Simulation summary

compound & space group & case & method & remark & volume [Å3/atom] \\
\hline
Ba2Nb5HO9 & P4/mmm & - & r2SCAN & - & 12.6 \\
ordered ZnS0.25Se0.5Te0.25 & Pmm2 & pressure: 4 GPa & Stillinger-Weber (force field) & - & 22.5 \\
Fe4 Ta1 V1 & F-43m & - & r2SCAN & - & 12.9 \\
YNiP & P63/mmc & - & PET-OMat-S (machine-learned potential) & - & 16.9 \\
Co4 In9 Ti11 & Cmmm & - & r2SCAN & - & 17.2 \\
pyrochlore Sm2Ti2O7 & - & - & r2SCAN & - & 12.2 \\
Fe1 N3 Ra1 & Cmcm & - & r2SCAN & - & 16.0 \\
Ag1 Mg1 Ti4 Zr6 & I4/mmm & - & PET-MAD-S 1.6 (machine-learned potential) & doubtful: it relaxed to a cell whose proportions differ from the given one's by over 8% & 20.7 \\
Fr1 O3 Pa1 & Fd-3m & - & r2SCAN & - & 20.5 \\
As1 Cr1 Cs2 F6 In1 Mn1 & P2_1 & - & r2SCANh & - & 18.3 \\
ordered In0.25Ga0.25Al0.5S & I422 & - & r2SCAN & - & 22.2 \\
Hf1 Mn1 Sb2 & P-3m1 & - & HSE06 & - & 24.1 \\
CsCmPo2 & R-3m & - & r2SCAN+rVV10 & - & 42.8 \\
Mo4 Rh1 Ru1 W2 & Pmmm & - & PBEsol & - & 15.1 \\
C1 Cu1 Li3 O7 P1 & P2_1/m & - & r2SCAN+U & - & 9.9 \\
InGa3As4 & I-42m & - & LDA & - & 23.5 \\
Mo2SSe3 & P3m1 & +3% biaxial strain in the (0001) plane & GFN1-xTB (tight binding) & doubtful: it relaxed to a cell whose proportions differ from the given one's by over 8% & 20.6 \\
ordered Lu2Pt2Al0.5Ga0.5 & C2/m & - & r2SCAN+SOC & - & 19.6 \\
C6H10S2 & P2_1/c & (001) plane strained biaxially by +0.75% & PET-OMAD-S+D3(BJ) (machine-learned potential) & - & 9.8 \\
O4 Sr2 U1 & Pbam & - & r2SCAN+U & - & 16.4 \\
MoTc2Si & Fm-3m & - & revTPSS & - & 13.8 \\
Br6 Pb1 Sb1 Tl1 & P312 & - & r2SCAN & - & 38.7 \\
SrZn3In & I4mm & - & PBEsol & - & 21.4 \\
Ag2 Na1 P1 S4 & I-42m & - & r2SCAN & - & 22.4 \\